Calculated properties

monoclinic Ba₂CeCu₂S₅ (space group No. 12) was studied in DFT-r2SCAN, where its shear modulus equals 30.7 GPa, its Young's modulus equals 77.5 GPa, its Poisson ratio equals 0.26, its density equals 4.95 g/cm³, its hydrostatic bulk modulus equals 53.9 GPa and its universal anisotropy index equals 0.45.

Hg2OS (space group I-42d) was studied in DFT-r2SCAN, where its shear modulus equals 8 GPa and its Young's modulus equals 22 GPa.